BaB4N4Te in P21/m / r2SCAN+rVV10 / ρ_calc: 4.00 g cm⁻³ / E_coh per atom: 6.40 eV per atom
Bi1 Ca2 Ge2 in P4/mbm, no. 127 / DFT-PBEsol / ρ_calc: 5.77 g cm⁻³ / DOS(EF): 0.25 per eV per atom
ZnO in F-43m, +1% biaxial strain in the (001) plane / DFT-PBEsol / ρ_calc: 5.713 g cm⁻³ / mean NN distance: 1.973 Å / minimum first-shell distance around O: 1.973 Å / longest O–neighbour distance in the first coordination sphere: 1.973 Å / out-of-plane strain normal to (001): -1.587 % [experiment: unstrained ZnO (zincite, P63mc): density 5.6 g/cm³ (synthetic)]
Ruddlesden-Popper Sr3Cr2O7 in I4/mmm / DFT (r2SCAN) / ρ_calc: 5.47 g cm⁻³ / E_coh per atom: 5.44 eV per atom / DOS(EF): 0.46 per eV per atom
Co3NiN in Pm-3m / DFT (r2SCAN) / ρ_calc: 8.17 g cm⁻³ / energy above the lowest-energy combination of other phases: 97 meV atom⁻¹ / E_coh per atom: 4.65 eV per atom / DOS(EF): 0.99 per eV per atom
Ag1 Ca2 La1 S4 in Cmmm, no. 65 / DFT (r2SCAN) / ρ_calc: 4.00 g cm⁻³ / energy above the lowest-energy combination of other phases: 73 meV atom⁻¹ / E_coh per atom: 4.83 eV per atom
I2 Mn1 in Pnnm, no. 58 / r2SCAN+U+rVV10 / ρ_calc: 5.10 g cm⁻³ / energy above the lowest-energy combination of other phases: 57 meV atom⁻¹ [experiment: I2 Mn1 (CdI2 type, P-3m1): density 5.01 g/cm³ (from X-ray lattice parameters, X-ray diffraction)]
RbNaNb2O6 in Amm2 / DFT (r2SCAN) / ρ_calc: 4.97 g cm⁻³ / energy above the lowest-energy combination of other phases: 28 meV atom⁻¹ / E_coh per atom: 5.88 eV per atom
C1 In1 Zr3 in Pm3̄m, no. 221 / DFT-PBEsol / ρ_calc: 7.17 g cm⁻³ / DOS(EF): 0.49 per eV per atom
BaCdPb in P-6m2 / DFT (r2SCAN) / ρ_calc: 6.94 g cm⁻³ / E_coh per atom: 2.54 eV per atom / DOS(EF): 0.31 per eV per atom
Hg1 Sb1 Te3 Tl1 in Cmcm, no. 63 / r2SCAN+rVV10 / ρ_calc: 7.90 g cm⁻³ / energy above the lowest-energy combination of other phases: 20 meV atom⁻¹ / E_coh per atom: 2.43 eV per atom
Al2 Cu3 Fe1 Ti2 in Pn3̄m, no. 224 / DFT (r2SCAN) / ρ_calc: 6.20 g cm⁻³ / energy above the lowest-energy combination of other phases: -1 meV atom⁻¹ / E_coh per atom: 4.44 eV per atom / DOS(EF): 0.31 per eV per atom